{"compound": "C54 TiGe2", "method": "DFT-LDA", "volume of the unit cell [Å³]": 366.3, "number of atoms in the cell": 24}
{"compound": "VTiNbO6", "space_group": "Cm", "method": "GGA-PBE", "volume of the unit cell [Å³]": 211.0, "number of formula units Z": 2, "volume per atom [Å³]": 11.72}
{"compound": "Ag3Cd", "space_group": "P63/mmc", "method": "PET-OMat-S (machine-learned potential)", "volume of the unit cell (8 atoms) [Å³]": 148.5}
{"compound": "Ta4VMn5", "space_group": "P4/mmm", "method": "r2SCAN meta-GGA", "volume of the unit cell [Å³]": 136.5, "number of formula units Z": 1, "volume per atom [Å³]": 13.65}
{"compound": "SnNbTe2", "space_group": "P-6m2", "method": "r²SCAN+rVV10", "volume of the unit cell (4 atoms) [Å³]": 112.6}
{"compound": "YAgCuGa", "space_group": "F-43m", "method": "GGA-PBEsol", "volume of the unit cell (Z = 4) [Å³]": 281.1, "volume per atom [Å³]": 17.57}
{"compound": "Ba2BiPbO6", "space_group": "C2/m", "method": "GGA-PBE", "volume of the unit cell (20 atoms) [Å³]": 334.5}
{"compound": "Ta3NbW2Co2", "space_group": "Pmm2", "method": "MACE-MPA-0 (machine-learned potential)", "volume of the unit cell (8 atoms) [Å³]": 125.6, "volume per atom [Å³]": 15.70}
{"compound": "La2ScPd9", "space_group": "P4/mmm", "method": "r2SCAN meta-GGA", "volume of the unit cell [Å³]": 211.1, "number of formula units Z": 1}
{"compound": "In2Al10AsP7Sb4", "space_group": "Cm", "method": "SevenNet-0 (machine-learned potential)", "volume of the unit cell (48 atoms) [Å³]": 1184}
{"compound": "RbCuThS3", "space_group": "Pnma", "method": "r2SCAN meta-GGA", "volume of the unit cell [Å³]": 563.3, "number of atoms in the cell": 24}
{"compound": "Ca3AlN3", "space_group": "P4/mmm", "method": "GGA-PBEsol", "volume of the unit cell (Z = 1) [Å³]": 110.6}
{"compound": "NbAs2", "space_group": "I4/mmm", "method": "DFT-LDA", "volume of the unit cell (Z = 2) [Å³]": 96.62}
{"compound": "hcp Hf", "space_group": "P63/mmc", "method": "HSEsol", "volume of the unit cell [Å³]": 44.24, "number of atoms in the cell": 2}
{"compound": "AgTeOF3", "space_group": "P42/n", "method": "r2SCAN meta-GGA", "volume of the unit cell [Å³]": 710.4, "number of atoms in the cell": 48, "volume per atom [Å³]": 14.80}
{"compound": "hexagonal-diamond Ge", "method": "PET-OMat-S (machine-learned potential)", "volume of the unit cell [Å³]": 95.85, "number of atoms in the cell": 4}